DFT results

## Ca2LaSiN (P4/mmm)
r²SCAN results
remark: metallic, and in good metals electrons carry most of the heat
B/G: 1.28
longitudinal speed of sound: 6.19 km/s
transverse acoustic velocity: 3.83 km/s
mean acoustic wave velocity: 4.23 km/s
Debye temp.: 442 K
κ_min: 0.95 W m-1 K-1

## amorphous La15.2Hf14.8Al7O63
r²SCAN results
remark: a learned potential made the glass
static dielectric constant ε_0: 19.843